HISS predicts that Hg3BrF5 (Cm) has a calculated Eg (HISS) of 2.38 eV and a calculated HISS minimum direct gap minus fundamental gap of 0.00 eV.